Computed values

crystal  symmetry  case  functional  result
Ga2 In3 P5  No. 119  -  HSE06  theoretical band gap 1.7 eV
GaTaO4  Cmmm  at 600 K  r2SCAN  frequency below which heat is carried in 100 nm grains (50%) 119 cm-1; frequency below which heat is carried in 100 nm grains (90%) 338 cm-1